At the a calculation of effective masses (r2SCAN on HSE06's structure, without spin-orbit coupling) level, HfSnO4 (P2/c) shows a separation ΔE between the top valence band and the next lower band at the hole band edge of 0.24 eV.